First-principles data

Calculations on C (space group R-3m) (at 3 GPa) with rev-vdW-DF2 yield an elastic stiffness c11 of 1073 GPa, an elastic stiffness c12 of 234.7 GPa, an elastic stiffness c13 of -4.69 GPa and an elastic stiffness c33 of 73.12 GPa. With GGA-PBE, we obtain for Co₂Ge₃S₃ (space group R3̄) a ρ_calc of 5.42 g/cm3, a formation energy with respect to competing phases of 76 meV atom⁻¹, a cohesive energy per atom of 4.16 eV per atom and a Fermi-level density of states of 0.02 per eV per atom. Experiment gives Co2Ge3S3 (R3) a density of 5.54 g/cm³ (directly measured density). Calculations on Mg₈SnGe₃ (space group Pm3̄m) with PET-OMAD-S (machine-learned potential) yield a V/N of 22 Å3/atom. Calculations on CrP4 (space group C2/c) with r²SCAN+rVV10 yield a V/N of 15 Å3/atom.